DFT results

rhombohedral H2HfTe (R3m, No. 160) | DFT (r2SCAN) (remark: without LO-TO splitting) | maximum zone-center phonon frequency (no LO-TO splitting): 1270 cm^-1
Sc4PSe3 (Pm-3m), +2% biaxial strain in the (111) plane, other dimensions held | DFT (PBEsol) | wavenumber of the lowest-lying optical phonon at the Brillouin zone centre (negative if imaginary): 71.51 cm^-1
tetragonal MnO6RuSn (P42nm, No. 102) | r2SCAN+U | average Bader volume per Mn atom: 6.9 Å^3 | average Bader volume per Sn atom: 9.7 Å^3 | average Bader volume per Ru atom: 10.6 Å^3 | average Bader volume per O atom: 11.5 Å^3
YScO3 (Pnma) | r2SCAN+rVV10 | modulus of rigidity: 91 GPa | Young's modulus: 235 GPa
tetragonal CuIn4Ir (I4/mcm, No. 140) | DFT (r2SCAN) | imaginary part of the interband dielectric function at 0.5 eV: 99 | imaginary part of the interband dielectric function at 0.75 eV: 59 | imaginary part of the interband dielectric function at 1 eV: 34 | imaginary part of the interband dielectric function at 1.25 eV: 26 | imaginary part of the interband dielectric function at 1.5 eV: 18 | imaginary part of the interband dielectric function at 2 eV: 13
tetragonal AsCa2H (P4/nmm, No. 129) | DFT (r2SCAN) | cell volume per atom: 20 Å³/atom
monoclinic LiO12Ru2Sr6 (C2/m, No. 12) | hybrid DFT (HSE06) | computed band gap: 0.1 eV
monoclinic Ac2Br8Sn (C2/m, No. 12) | r2SCAN+rVV10 | computed min. direct gap (incl. SOC): 2.99 eV
rhombohedral AlBi3Se6 (R3m, No. 160) | PET-OMAD-S+D3(BJ) (machine-learned potential) | G_VRH: 20.70 GPa | isotropic Young's modulus in the Voigt–Reuss–Hill (VRH) scheme: 54.39 GPa | elastic constant C11: 75.92 GPa | elastic constant C12: 39.76 GPa | elastic constant C13: 34.81 GPa | elastic constant C33: 69.04 GPa
monoclinic Al2Cu2S3Te (C2, No. 5), S-on-Te antisite defect, at the allowed chemical potentials that minimize its formation energy | r2SCAN with HSE06 band edges (remark: Its formation energy is below zero at every Fermi level, so either the crystal takes up this defect in bulk, or a competing phase that would limit it isn't listed) | formation energy E_f of the defect with charge 0 for a Fermi level at the top of the valence band: -0.15 eV | formation energy E_f of the defect with charge -1 for a Fermi level at the top of the valence band: 2.60 eV | formation energy E_f of the defect with charge -2 for a Fermi level at the top of the valence band: 4.83 eV
triclinic Ca3RhSr (P-1, No. 2), (001) face, slab thickness = 14.1 Å | SCAN+rVV10 | electronic density of states near the Fermi level (within about 0.2 eV): 0.629 states/eV per atom
monoclinic As10Be10MgMn4 (C2/m, No. 12) | MS2 | maximum magnetic moment on an individual atom: 4.27 Bohr magnetons | J_s: 0.00 T | magnetic energy difference ΔE = E_other − E_FM (lowest-energy other order): -39 meV per magnetic atom
ScIrSn (P-62m) | DFT (r2SCAN) | lattice constant a: 7.524 angstrom | c: 3.451 angstrom | density: 10.48 g/cc | mean NN distance: 2.773 angstrom | shortest interatomic distance: 2.700 angstrom
rhombohedral S4Y5 (R-3m, No. 166) | DFT (r2SCAN) | J_s: 0.047 T | spin polarization of the density of states at the Fermi level: 6 %
CaPdP2O7 (Imma) | phonons at Γ and the response to a field (r2SCAN) | static permittivity entered in the AMSET transport calculation: 9.8 | ħω_po: 42 meV
Ni0.75Zn0.25WO4 (P2/c, No. 13), disordered solid solution | hybrid DFT (HSE06) | computed band gap: 4.1 eV